Computed values

| compound | space group | system | functional | γel [mJ/(mol K²)] |
|---|---|---|---|---|
| VCoAs (001) | Pnma | 10.3 Å film | PBEsol+DMFT | 19.596 |